Computed values

r²SCAN gives orthorhombic K2CaCdBiSb (space group I212121, orthorhombic) a unit-cell volume (Z = 4) of 854.9 Å³. LDA predicts that SnBiSe3 (space group R-3) has a unit cell volume (hexagonal axes, Z = 6) of 820.3 Å³ and a volume per atom of 27.34 Å³. r²SCAN predicts that monoclinic NaGaCl3Br (space group Cm, monoclinic) has a unit cell volume of 718.6 Å³ and a number of atoms in the cell of 24. r2SCAN+rVV10 predicts that triclinic C12H12N2O4 (space group P-1, triclinic) has a cell volume V of 537.6 Å³ and a number of atoms in the cell of 60. LDA+U gives orthorhombic Mo2WO9 (space group Cmmm, orthorhombic) a volume of the conventional unit cell (24 atoms) of 352.6 Å³. rev-vdW-DF2 predicts that triclinic SiGe3S4Se4 (space group P1, triclinic) has a volume of the unit cell (12 atoms) of 308.2 Å³. PBE gives SnPbSeTe (space group P4/mmm) a unit cell volume of 127.5 Å³ and a number of atoms in the cell of 4. PET-OMat-S (machine-learned potential) gives trigonal Ni2Au4Cu3Sn3 (space group P3m1, trigonal) a unit-cell volume (12 atoms) of 208.9 Å³. MACE-MPA-0 (machine-learned potential) gives monoclinic CoIrNi2Si4 (space group Pm, monoclinic) a unit cell volume (8 atoms) of 101.3 Å³. r²SCAN predicts that tetragonal BaZn3O4 (space group I-42m, tetragonal) has a unit cell volume of 221.1 Å³ and a number of atoms in the cell of 16. r²SCAN gives Ba2NbO4 (space group I4/mmm) a volume of the unit cell (14 atoms) of 225.3 Å³. BLYP predicts that β-LiAl (space group Fd-3m) has a volume of the conventional unit cell of 269.1 Å³, a number of formula units Z of 8 and a volume per atom of 16.82 Å³. r²SCAN gives monoclinic Zn3CdSeS2Te (space group Cm, monoclinic) a cell volume V of 383.3 Å³ and a number of atoms in the cell of 16. r²SCAN predicts that tetragonal Pt3Ga4Ge2 (space group I4/mmm, tetragonal) has a unit cell volume of 318.6 Å³ and a number of formula units Z of 2. PW91 predicts that HfTa2NbN4 (space group P2/m) has a unit cell volume of 88.55 Å³ and a number of atoms in the cell of 8. PBEsol predicts that rhombohedral Ni3Cu4 (space group R3m, rhombohedral) has a unit cell volume (hexagonal axes) of 227.9 Å³ and a number of atoms in the cell of 21. PBEsol predicts that trigonal CdMgSTe (space group P3m1, trigonal) has a unit cell volume (8 atoms) of 228.3 Å³. PET-OMat-S+D3(BJ) (machine-learned potential) gives Hf5S2Se8 (space group P-3m1) a unit-cell volume (15 atoms) of 356.0 Å³. PBEsol predicts that TaNbPd10 (space group C2/m) has a unit cell volume of 356.6 Å³, a number of formula units Z of 2 and a volume per atom of 14.86 Å³. r²SCAN gives tetragonal Pu (plutonium) (space group I4/mmm, tetragonal) a volume of the conventional unit cell of 47.94 Å³ and a number of atoms in the cell of 2. r2SCAN+rVV10 predicts that hexagonal Na2Hg3In (space group P-6m2, hexagonal) has a cell volume (Z = 1) of 141.5 Å³. PBE predicts that Ni2InSb (space group Pmn21) has a volume of the conventional unit cell of 136.3 Å³, a number of atoms in the cell of 8 and a volume per atom of 17.04 Å³. PBE gives Ca2N (space group R-3m) a cell volume (hexagonal axes, 9 atoms) of 213.3 Å³. r²SCAN predicts that monoclinic Li4MnOCl4 (space group Cm, monoclinic) has a unit cell volume of 632.4 Å³ and a number of atoms in the cell of 40.